Computed values

LaRhTe (F-43m) was studied in r²SCAN, where its cell volume V equals 306.3 Å³, its number of formula units Z equals 4 and its volume per atom equals 25.52 Å³.
FeSbSe (P21/c) was studied in r2SCAN+rVV10, where its cell volume V equals 213.2 Å³ and its number of atoms in the cell equals 12.
Li$_3$Sc(BO$_3$)$_2$ (C2) was studied in GGA-PBEsol, where its cell volume V equals 226.3 Å³, its number of atoms in the cell equals 24 and its volume per atom equals 9.430 Å³.
Within GFN1-xTB (tight binding), Nb$_4$S$_6$SeTe (P3m1) is found to have a cell volume V (12 atoms) of 193.0 Å³.
TiW (Cmmm) was studied in MACE-MPA-0 (machine-learned potential), where its cell volume V (Z = 2) equals 64.29 Å³.
Within r²SCAN, Ta48Ge15Se (P1) is found to have a cell volume V (64 atoms) of 1103 Å³ and a volume per atom of 17.23 Å³.
Ti$_5$Au (P4/mmm) was studied in PET-OMat-S (machine-learned potential), where its cell volume V (6 atoms) equals 103.3 Å³ and its volume per atom equals 17.22 Å³.
Within r2SCAN+rVV10, Li2AgAsI6 (R3) is found to have a cell volume V (hexagonal axes, Z = 3) of 938.7 Å³.